N12 run on MoRu (R-3m) finished: unit cell volume (hexagonal axes) = 86.88 Å³, number of atoms in the cell = 6
PET-OMAD-S (machine-learned potential) run on ScBiO3 (Cc) finished: unit cell volume = 538.0 Å³, number of atoms in the cell = 40